ordered Ba₀.₅Sr₀.₅ZrSe₀.₅S₂.₅ in P2₁/m by r2SCANh, of the electrons alone, at long wavelengths => birefringence 0.285, refractive index 2.546
Al₅Mg₃ScC₆ in Cm by r2SCANh, of the electrons alone, at long wavelengths => birefringence 0.300, refractive index 2.853